Simulation summary

Na₃W₂O₇ (#36)
functional: r2SCAN+rVV10
reflectance contrast between polarisations at 633 nm: 15 points